At the AM05 level, Te substituting for S (site 2 of 2) in HfZr3S6 [C2/m] (1 in 18) (remark: doubtful: it includes the strain energy of another functional's geometry) shows a substitution energy of 1.88 eV.
At the DFT (r2SCAN) level, Na4SrSi3O9 [R32] shows a refractive indices for light polarised (across c) of 1.588 and a refractive indices for light polarised (along c) of 1.580.
According to DFT (r2SCAN), the zircon-type DyCrO4(100) surface (top layer O, then DyCrO2) has a surface energy of 0.61 J/m2.
According to r2SCAN+rVV10 with independent particles and HSE06's gap, BeAl2SiN4 [Pc] has a Abbe number of 52.0, a spread of the onset of absorption between polarisations of 0.14 eV, an electronic permittivity by independent particles of 4.02, a limiting solar efficiency of a film 500 nm thick of 0.0 % and an absorption coefficient at 589 nm of 0.00 per μm.
At the DFT (r2SCAN) level, GeSiC2 [R3m] (at 20 GPa) shows a lowest optical phonon at the zone centre (negative if imaginary) of 163.2 cm⁻¹.
According to r2SCAN+U, CsFeMo2O8 [P-3, trigonal] has a bulk modulus of 15 GPa.
At the DFT (r2SCAN) level, Na3(H2SO4)(HSO4)3 [P1, triclinic] shows an energy of formation of -1.51 eV/atom.
At the hybrid DFT (HSE06) level, SnPb5S3TeSe2 [Cm, monoclinic] shows a theoretical smallest direct gap of 0.840 eV.